We ran HSE on Ba2RhNbO6 [Fm-3m, no. 225] and found that its conventional cell volume (40 atoms) is 524.0 Å³.
When Ag2CuIn2 [C2/m] is calculated with r²SCAN, the conventional cell volume is 188.1 Å³ and the number of atoms in the cell is 10.
When TiIr [Pmma, no. 51] is calculated with HSE, the conventional cell volume (4 atoms) is 59.78 Å³ and the volume per atom is 14.94 Å³.
We ran r²SCAN+rVV10 on TiNbN [P4/nmm, no. 129] and found that its conventional cell volume is 76.12 Å³ and its number of atoms in the cell is 6.
When Ba7ZrN6 [Pbcn, no. 60] is calculated with r²SCAN, the conventional cell volume is 1310 Å³ and the number of formula units Z is 4.
When CdHgW2O8 [P2, no. 3] is calculated with GGA-PBEsol, the conventional cell volume is 153.2 Å³, the number of formula units Z is 1 and the volume per atom is 12.77 Å³.
We ran PET-MAD-S 1.6 (machine-learned potential) on SrTaNO2 [Pmc2_1, no. 26] and found that its conventional cell volume (10 atoms) is 132.7 Å³.
When Cs2Zn3NpF12 [R-3m, no. 166] is calculated with r²SCAN+U, the conventional cell volume (hexagonal axes, Z = 3) is 939.1 Å³.
We ran GGA-PBE on Rb4CrS4 [P-421c] and found that its conventional cell volume is 609.1 Å³ and its number of atoms in the cell is 18.
We ran r²SCAN on Sc4Zr2Cu8Be12Zn3 [C2/m, no. 12] and found that its conventional cell volume is 722.7 Å³, its number of formula units Z is 2 and its volume per atom is 12.46 Å³.
When W3MoS3Se5 [P3m1, no. 156] is calculated with GFN1-xTB (tight binding), the conventional cell volume is 219.3 Å³, the number of formula units Z is 1 and the volume per atom is 18.27 Å³.
When HfZrTiN3 [Imm2, no. 44] is calculated with r²SCAN, the conventional cell volume is 133.7 Å³ and the number of atoms in the cell is 12.
When Ti2GeSi3 [Aem2, no. 39] is calculated with r²SCAN, the conventional cell volume is 350.5 Å³, the number of formula units Z is 4 and the volume per atom is 14.60 Å³.
We ran TM on Sr3Ta2TiO9 [P-3m1] and found that its conventional cell volume (15 atoms) is 193.0 Å³.
We ran r²SCAN+D4 on TlPbI3 [Cmcm] and found that its conventional cell volume is 836.0 Å³ and its number of formula units Z is 4.
We ran vdW-DF on KCo2In9 [P6/mmm, no. 191] and found that its conventional cell volume is 313.9 Å³ and its number of atoms in the cell is 12.
We ran r²SCAN on Mg6In2Sn [P42/mnm] and found that its conventional cell volume (Z = 2) is 410.6 Å³.
When Cd2HgSe2Te [P3m1, no. 156] is calculated with GGA-PBEsol, the conventional cell volume is 182.1 Å³ and the number of formula units Z is 1.
We ran PET-MAD-S 1.6 (machine-learned potential) on InZnAlO4 [R3m, no. 160] and found that its conventional cell volume (hexagonal axes) is 249.1 Å³, its number of atoms in the cell is 21 and its volume per atom is 11.86 Å³.
We ran r²SCAN on Zr5Pb3Sn [P6_3/mcm, no. 193] and found that its conventional cell volume (18 atoms) is 415.3 Å³ and its volume per atom is 23.07 Å³.
When Ag2AsPN4 [I-4] is calculated with r²SCAN+D3(BJ)-ATM, the conventional cell volume (Z = 2) is 188.5 Å³.
We ran r²SCAN+D4 on Be4Se3O [P-43m] and found that its conventional cell volume is 111.9 Å³ and its number of atoms in the cell is 8.
We ran AM05 on Ca8Zn3Ag [P422, no. 89] and found that its conventional cell volume (Z = 1) is 356.7 Å³.
We ran GGA-PBEsol on PrRuSi [P4/nmm, no. 129] and found that its conventional cell volume is 122.0 Å³ and its number of atoms in the cell is 6.